First-principles data

r2SCAN with HSE06 band edges run on Cu₂S₂Se₂SiZn (space group C2), Li replacing Zn (Li_Zn), under the most favorable growth conditions for the defect finished: charge-state 0 formation energy (E_F at the VB maximum) = 0.70 eV, charge-state -1 formation energy (E_F at the VB maximum) = 0.81 eV
r2SCAN meta-GGA run on NpO₇Pa₂ (space group R-3m) finished: Pa 6d orbital occupancy per atom = 1.5, centre of gravity of the occupied Pa 6d states with respect to the top of the valence band = -4.48 eV, Pa 5f orbital occupancy per atom = 1.4, centre of gravity of the occupied Pa 5f states with respect to the top of the valence band = -2.97 eV, Np 6d orbital occupancy per atom = 1.3, centre of gravity of the occupied Np 6d states with respect to the top of the valence band = -4.64 eV
r2SCAN+rVV10 run on K2CuVTe4 (space group Fddd), (001) surface finished: surface energy σ = 0.17 J/m^2
r2SCAN+rVV10 with HSE06 band edges run on Ag2HgSnTe2Se2 (space group C2), Te vacancy, in the growth that favours it most (remark: further charges may be stable) finished: defect formation energy with E_F halfway between the VBM and CBM = 1.33 eV